[HSE06] AlGaS2SeTeZn (space group No. 1): calculated band gap = 2.45 eV
[HSE06] CsF6RuZn (space group No. 74): calculated band gap = 2.68 eV